First-principles data

With an estimate of Eu²⁺'s light (r2SCAN+U ΔSCF and a learned potential's force constants), we obtain for CaSiN2 (P212121) a predicted Stokes shift ΔS for Eu²⁺ of 0.19 eV and an estimated spectral width of the luminescence band of divalent europium at 300 K of 182 meV.